DFT results

r2SCAN+U run on CaLaFeVO6 in P1 finished: total magnetic moment = 0.00 μB per formula unit
PBE run on UPd3Be2 in P6/mmm finished: total magnetic moment = 0.00 μB per formula unit
r2SCAN+rVV10 run on ThO(CO3) in P-6m2 finished: total magnetic moment = 0.00 μB per formula unit
r2SCAN+rVV10 run on monoclinic NaRhI₄ in P2/c finished: total magnetic moment = 0.00 μB per formula unit
r2SCAN run on orthorhombic LiHf₄Ta₁₄Re₁₆Bi₄ in Amm2 finished: total magnetic moment = 0.00 μB per formula unit
PBE run on cubic Ru₂FePb in Fm3̄m (remark: another spin order may be lower) finished: total magnetic moment = 4.24 μB per formula unit
r2SCAN run on orthorhombic Mn₄SnAs₃ in Pmmn finished: total magnetic moment = 14.27 μB per formula unit
PBEsol run on monoclinic MnAu₈Cu₂ in C2/m (remark: another spin order may be lower) finished: total magnetic moment = 4.10 μB per formula unit
r2SCAN run on RbNiInCl6 in P312 finished: total magnetic moment = 2.00 μB per formula unit
r2SCAN+U+rVV10 run on tetragonal Cs₂PbCrCl₆ in I4/m finished: total magnetic moment = 0.00 μB per formula unit
PBEsol run on tetragonal Ti₅Mg₄ in I4/mmm (remark: another spin order may be lower) finished: total magnetic moment = 0.61 μB per formula unit
r2SCAN run on LaCo3CuC in P6/mmm finished: total magnetic moment = 0.30 μB per formula unit